First-principles data

compound	space group	case	theory	remark	result
Ba2Sb2O5	P21/m	-	HSE	-	E_form -2.13 eV/atom
La8Ga2Bi	C2/m	-	r²SCAN	-	La 5d orbital occupancy per atom 2.3; La 5d-band center vs. EF (occupied states) -1.28 eV; La 4f orbital occupancy per atom 0.1; La 4f-band center vs. EF (occupied states) -0.86 eV; Ga 4s orbital occupancy per atom 1.2; Ga 4s-band center vs. EF (occupied states) -5.89 eV
KBaCrS4	P2_1/m	-	r2SCAN+rVV10	-	Ba 5d projected DOS at the Fermi level (states/eV per Ba atom) 0.087; Cr 3d projected DOS at the Fermi level (states/eV per Cr atom) 1.17; S 3p projected DOS at the Fermi level (states/eV per S atom) 0.28
C18H10N4O4Zn	P-1	-	r2SCAN+rVV10 shifted to the HSE06 gap	-	direct absorption onset at α = 1 μm⁻¹ 3.99 eV; theoretical E_onset − Eg 0.32 eV; direct absorption onset at α = 10 μm⁻¹ 4.38 eV; α_direct at λ = 589 nm 0.00 per μm; limiting efficiency of a 0.5-micrometre-thick solar cell based on the direct absorption spectrum 0.1 %
Zr4IrBi2	I4/mcm	-	r²SCAN	-	Zr 4d projected DOS at the Fermi level (states/eV per Zr atom) 0.59; Ir 5d projected DOS at the Fermi level (states/eV per Ir atom) 0.26; Bi 6s projected DOS at the Fermi level (states/eV per Bi atom) 0.003; Bi 6p projected DOS at the Fermi level (states/eV per Bi atom) 0.053
(102) T′-phase lanthanum cuprate surface	-	-	r²SCAN	may be polar	specific surface energy 0.96 J/m^2
C15 ZrCo2	Fd-3m	-	r²SCAN	-	magnetic moment 0.68 Bohr magnetons per atom
(101) TiCo2B4 surface	Immm	Ti termination above B and, on the other side, B termination above Co	r²SCAN	-	average surface energy 3.59 J/m^2; mean surface stress (fxx + fyy)/2 (tension positive) 0.6 N/m